Simulation summary

We ran r²SCAN on cubic Nd-Pt-In compound NdPt4In (space group #216) and found that its shear modulus is 53.5 GPa, its Young's modulus is 145 GPa, its Poisson ratio is 0.36, its density is 15.4 g/cm³, its hydrostatic bulk modulus is 170 GPa and its universal anisotropy index is 0.29.

When orthorhombic CaV3Sb4 (calcium vanadium antimonide) (space group #69) is calculated with r²SCAN, the shear modulus is 45.9 GPa, the Young's modulus is 108 GPa, the Poisson ratio is 0.18, the density is 6.55 g/cm³, the hydrostatic bulk modulus is 55.8 GPa and the universal anisotropy index is 0.04.